First-principles data

Within rVV10, C22H15I2O6P [P1] is found to have a bulk modulus B of 12 GPa.
Within DFT-PBEsol, Li2BaCaP2 [P-3m1] is found to have a bulk modulus B of 48 GPa.